BaF8Mo2 (space group Immm) | r2SCAN+U | mean atomic volume 15 Å³ per atom
SrUO4 (space group R-3m) | r²SCAN | mean atomic volume 14 Å³ per atom